Computed values

Ba6Te3SeS2 (C2/m), Te vacancy, site 2a at 0 0 0, in the growth that favours it most
functional: r²SCAN+rVV10 with HSE06 band edges
remark: further charges may be stable
formation energy E_f of the defect with charge +2 for a Fermi level at the top of the valence band: -3.27 eV
formation energy E_f of the defect with charge +1 for a Fermi level at the top of the valence band: -1.93 eV

HgInSe (P-6m2)
functional: MACE-MPA-0 (machine-learned potential)
volume: 36 Å3/atom

potassium hexafluorogallate (R-3)
functional: r2SCAN
electron density-of-states effective mass: 0.56 mₑ
N_C (300 K): 1e+19 per cm³
energy difference between the first and second conduction bands: 3.51 eV
effective hole mass: 26 mₑ
m*_DOS,h: 26 mₑ
valence band effective density of states N_v at 300 K: 3.3e+21 per cm³

Rh3Zr2Mg2 (R-3m)
functional: r2SCAN
compression modulus: 112 GPa

a-(SiO2)0.607(B2O3)0.19(GeO2)0.202
functional: r2SCAN
remark: a learned potential made the glass
static k value: 3.951

Sn2Ba2Ge (C2/m)
functional: r2SCAN
density of states at the Fermi level with spin-orbit coupling: 0.43 per eV per atom

nowackiite (Zn3Cu6As4S12), As vacancy, 9b (0.16, 0.12, 1.0)
functional: r²SCAN with HSE06 band edges
number of unpaired spins in charge state -1: 2
number of unpaired spins in charge state -2: 1
number of unpaired spins in charge state -3: 0.00

Cs2EuAt4 (I4/mmm)
functional: r²SCAN+rVV10
electron band mass: 0.29 mₑ

YBaKSi2O7 (P2_1/c)
functional: r2SCAN
electron band mass: 0.52 mₑ

TiLaAs (P4/nmm)
functional: r2SCAN
maximum spin moment within an atomic sphere: 0.30 μ_B

Cu2Al (Cmcm), (001) surface, 6.4 Å film
functional: PBEsol
surface formation energy: 1.4 J/m²

CuLiNaPS4 (I-4)
functional: r²SCAN+D3(BJ)
remark: without LO-TO splitting
maximum zone-center phonon frequency (no LO-TO splitting): 533 1/cm

Ba5Bi5O13 (C2)
functional: r2SCAN
VB1–VB2 splitting: 0.17 eV

Zn2MnHf (R-3m)
functional: r2SCAN
net magnetic moment μ: 0.6 μ_B/atom

NaScSnCl6 (P-31c)
functional: HSE06
calculated minimum vertical gap between the valence and conduction bands: 3.78 eV
calculated E_g^SOC: 3.51 eV
calculated minimum direct band gap with spin-orbit coupling: 3.70 eV

AlSr2O3F (P4/nmm)
functional: r2SCAN
elastic stiffness C11: 204 GPa
elastic stiffness C12: 108 GPa
elastic stiffness C13: 64.2 GPa
elastic stiffness C33: 186 GPa
elastic stiffness C44: 55.4 GPa
elastic stiffness C66: 121 GPa

Al3Zn2 (R-3m)
functional: PBEsol
lowest Γ-point phonon frequency excluding acoustic modes (imaginary reported as negative): 66.56 1/cm
phonon contribution to the basal-plane electrical resistivity at 300 K: 5.019 uOhm cm
c-axis resistivity due to electron-phonon scattering at 300 K: 4.748 uOhm cm
electron-phonon mass enhancement parameter λ: 0.506
mean free path l_e of conduction electrons at 300 K: 14.04 nm

Co2IrTi3 (P-3m1), +3% axial strain in the [1-100] direction
functional: TASK
average DOS within approximately ±0.4 eV of the Fermi level: 0.548 states/eV per atom
spin polarization ratio near the Fermi energy: 54.28 %
maximum local spin moment: 1.684 μ_B

BiGaO4 (Cmmm), shear strain of +6.75% between the [100] and [001] directions
functional: LDA
remark: doubtful
lowest Γ-point phonon frequency excluding acoustic modes (imaginary reported as negative): 75.70 1/cm

C9H10Br2N2O3 (P-1)
functional: r²SCAN+rVV10
elastic stiffness C45: 1.3 GPa
elastic stiffness C46: 1.3 GPa
elastic stiffness C56: 1.0 GPa

Ca2SnS4 (Pbam), neutral S vacancy (next to 4 Ca and 1 Sn), 28-atom cell
functional: r2SCAN
calculated largest energy gap near the Fermi level: 0.524 eV
calculated electronic gap between occupied and empty levels: 0.524 eV
experiment: undoped Ca2SnS4 (orthorhombic): band gap = 2.32 eV

TaMnSr2O6 (I4/mmm)
functional: r²SCAN+U
Mn-site μ_spin magnitude (incl. SOC): 3.28 μ_B

Ti5B6 (Cmmm)
functional: r2SCAN
compression modulus: 226 GPa

In3Au2RhMg3 (P-62m)
functional: r2SCAN
absorption cross section per particle volume (C_abs/V) for a small sphere immersed in water, 400 to 700 nm: 16 μm²/μm³
absorption cross section per particle volume (C_abs/V) for a small sphere immersed in water, 700 to 1350 nm: 3.7 μm²/μm³